1. BiHgOSe (space group C2): WC unit-cell volume (Z = 4) 345.3 Å³
2. FeLa2S6Sn (space group Fm-3m): DFT-PBEsol unit cell volume (40 atoms) 830.5 Å³, volume per atom 20.76 Å³
3. Ba2BiO11PV2 (space group P21/c): DFT-r2SCAN unit cell volume 1009 Å³, number of atoms in the cell 68
4. MgRuY2 (space group P4/mmm): MACE-MPA-0 (machine-learned potential) cell volume V 96.41 Å³, number of formula units Z 1, volume per atom 24.10 Å³
5. alpha-Hg3K2S8Sn2: DFT-PBE unit cell volume 1799 Å³, number of formula units Z 4, volume per atom 29.98 Å³
6. Al2Cs2SSb2 (space group C2/m): DFT (LDA) unit-cell volume (Z = 2) 447.4 Å³
7. BiCr2Te6 (space group P-31m): DFT-PBEsol unit-cell volume 246.4 Å³, number of atoms in the cell 9
8. MgO6ScYZr (space group R3): DFT-r2SCAN unit-cell volume (hexagonal axes) 366.3 Å³, number of formula units Z 3
9. α′-CoFe: DFT-PBEsol conventional cell volume (2 atoms) 21.94 Å³, volume per atom 10.97 Å³
10. Ir5NiSi4 (space group P3m1): DFT-r2SCAN volume of the unit cell 145.0 Å³, number of atoms in the cell 10
11. SiTa2 (space group I4/mcm): DFT-PBE cell volume V (12 atoms) 194.2 Å³, volume per atom 16.18 Å³
12. Sr2MgGa2As4 (space group C2/m): DFT-r2SCAN cell volume 433.1 Å³, number of formula units Z 2
13. BRe3 (space group Cmcm): PBE+rVV10L volume of the unit cell (16 atoms) 199.7 Å³
14. YScHf2P4 (space group P2/m): DFT-r2SCAN volume of the unit cell 153.4 Å³, number of formula units Z 1
15. IrRh3 (space group Pm-3m): DFT-PBEsol volume of the unit cell (4 atoms) 54.50 Å³
16. AuF6Sb (space group R-3): PBE0 unit cell volume (hexagonal axes) 466.1 Å³, number of formula units Z 3
17. Ba3CdInSb4 (space group Cm): DFT-PBE cell volume V 657.2 Å³, number of formula units Z 2
18. Au4BaCaMg2Sn2 (space group C222): HSE12s unit cell volume 492.1 Å³, number of formula units Z 2
19. TaSbO5 (space group Pmma): MACE-MPA-0 (machine-learned potential) cell volume 199.6 Å³, number of atoms in the cell 14, volume per atom 14.25 Å³
20. Sr2OSe (space group Cmcm): GAM cell volume (16 atoms) 429.4 Å³, volume per atom 26.84 Å³
21. Cu2Mg2Zn (space group Immm): DFT-r2SCAN cell volume V 159.0 Å³, number of atoms in the cell 10, volume per atom 15.90 Å³
22. AlIr (space group P213): DFT-PBEsol cell volume V 111.4 Å³, number of atoms in the cell 8, volume per atom 13.92 Å³
23. AlAu6GaSr4 (space group Fmm2): DFT-HSE06 unit-cell volume 1236 Å³, number of formula units Z 4, volume per atom 25.76 Å³
24. Ruddlesden-Popper Ba2O4Sn (space group I4/mmm): DFT-r2SCAN conventional cell volume (14 atoms) 230.2 Å³
25. Cd3Mg3S5Se (space group P3m1): DFT-r2SCAN unit cell volume 295.6 Å³, number of formula units Z 1
26. Bi2O6Y (space group I4/mmm): r²SCAN+rVV10 unit cell volume (Z = 2) 229.3 Å³, volume per atom 12.74 Å³
27. C2N3OZr6 (space group C2/m): HISS volume of the conventional unit cell 292.6 Å³, number of formula units Z 2
28. hexagonal La2O3: PBE+D3(BJ)-ATM volume of the unit cell (Z = 1) 81.52 Å³
29. MgGeIn2Ga2O8 (space group Cm): SevenNet-0 (machine-learned potential) (remark: doubtful: it relaxed to a cell whose proportions differ from the given one's by over 8%) volume of the conventional unit cell 352.8 Å³, number of formula units Z 2, volume per atom 12.60 Å³
30. In2MgSe6Zn2 (space group P1): PET-OMat-S+D3(BJ) (machine-learned potential) cell volume V (11 atoms) 285.1 Å³
31. Co5CuNi2 (space group Cmmm): DFT-r2SCAN cell volume 172.6 Å³, number of formula units Z 2
32. BrC3Hf4Zn (space group P21/m): DFT-r2SCAN volume of the conventional unit cell (18 atoms) 279.7 Å³, volume per atom 15.54 Å³